Simulation summary

Crystal & Space group & Method & L* (CIELAB colour) & a* coordinate in CIELAB color space & b* (CIELAB color) & CIELAB chroma \\
\hline
CaYPtSi3 & Imm2 & r²SCAN & 71 & 4 & -3 & 5 \\
Pt5ZnAl2 & Cmmm & r²SCAN & 80 & 1 & -2 & 2 \\
tetragonal Pd2Y5Te & I4/mcm, no. 140 & r²SCAN & 75 & -2 & 11 & 11 \\
HoGa & Cmcm & r²SCAN & 73 & -1 & 7 & 7 \\
orthorhombic Ga5Ba2Ge & Cmcm, no. 63 & r²SCAN & 78 & 1 & -2 & 2 \\
monoclinic ZnAu4Ti & C2/m, no. 12 & r²SCAN & 77 & 2 & 4 & 5 \\
monoclinic SrBaAs6 & Cm, no. 8 & r2SCAN+rVV10 & 69 & -2 & 0.00 & 2 \\
tetragonal In8CuY2 & P4/mmm, no. 123 & r²SCAN & 87 & 0.00 & 2 & 2 \\
monoclinic In2Cd2HgBr6 & P2/m, no. 10 & r2SCAN+rVV10 & 48 & 16 & -4 & 17 \\
tetragonal Ga5ScCa4 & P4/mmm, no. 123 & r²SCAN & 81 & -1 & 5 & 5 \\
Sc2NiP2 & P63/mmc & r²SCAN & 71 & -2 & 5 & 6 \\
SrZrTaIr2 & I-4m2 & r²SCAN & 69 & 5 & -3 & 6 \\
tetragonal PtNi & P4/nmm, no. 129 & r²SCAN & 87 & 1 & 5 & 5 \\
VW5Al2 & P-4m2 & r²SCAN & 80 & -1 & 1 & 1 \\
rhombohedral Bi10Te3 & R-3m, no. 166 & r2SCAN+rVV10 & 88 & -3 & -4 & 4 \\
monoclinic PtNiP & P21/m, no. 11 & r²SCAN & 76 & 3 & 6 & 7 \\